At the r²SCAN level, TiFeNiRh [Pmmm] shows a magnetisation of 0.62 T and a spin polarisation at Fermi level of -79 %.
At the r2SCAN+U level, monoclinic Ni2V8O15 (nickel vanadium oxide) [C2/c, #15] shows a magnetisation of 0.47 T and a spin polarisation at Fermi level of 100 %.
At the r2SCAN+rVV10 level, triclinic C12H12AgCuN3O7 [P-1, #2] shows a magnetisation of 0.032 T.
According to r2SCAN+rVV10, monoclinic RbCeTiSe4 (rubidium cerium titanium selenide) [P21/m, #11] has a magnetisation of 0.054 T.
According to r²SCAN, NbMnRu2 [P4/mmm] has a magnetisation of 0.79 T and a spin polarisation at Fermi level of 57 %.
At the r²SCAN level, trigonal PaPuVO6 (protactinium plutonium vanadium oxide) [P-31c, #163] shows a magnetisation of 0.57 T.
At the r2SCAN+U level, rhombohedral Bi2CuFeO6 (bismuth copper iron oxide) [R3, #146] shows a magnetisation of 0.29 T.
At the r²SCAN level, Ba5Cu2Ga [I4/mcm] shows a magnetisation of 0.004 T and a spin polarisation at Fermi level of 8 %.
According to r²SCAN, tetragonal Ni14GaAs (nickel gallium arsenide) [P4/mmm, #123] has a magnetisation of 0.54 T and a spin polarisation at Fermi level of -75 %.
At the r²SCAN level, orthorhombic V6MnFe5 intermetallic [Immm, #71] shows a magnetisation of 0.32 T and a spin polarisation at Fermi level of 38 %.
At the r²SCAN level, tetragonal RhGeO4 [I41md, #109] shows a magnetisation of 0.20 T and a spin polarisation at Fermi level of -75 %.
According to r²SCAN, tetragonal Fe4Ni15Ge (iron nickel germanide) [P4/mmm, #123] has a magnetisation of 1.19 T and a spin polarisation at Fermi level of -52 %.
According to r²SCAN, Ta4Mn5Al [P4/mmm] has a magnetisation of 0.46 T and a spin polarisation at Fermi level of 11 %.
At the r2SCAN+rVV10 level, RbAmS2 [R-3m] shows a magnetisation of 0.62 T and a spin polarisation at Fermi level of 100 %.
At the r²SCAN level, tetragonal Ba4AgAu intermetallic [P4/mmm, #123] shows a magnetisation of 0.011 T and a spin polarisation at Fermi level of -15 %.
According to r²SCAN, hexagonal Ce3CoAlS7 (cerium cobalt aluminum sulfide) [P63, #173] has a magnetisation of 0.23 T and a spin polarisation at Fermi level of 87 %.